DFT results

With r²SCAN, we obtain for SrLa2MgRh (space group P4/mmm, #123) an interband ε2 (3 eV) of 7.4 and an interband ε2 (5 eV) of 5.3.